| formula | space group | functional | remark | self-trapped hole (STH) binding energy [eV] |
|---|---|---|---|---|
| KCuCO3 | Cmce | r²SCAN | no self-trapped carrier was found | 0.00 |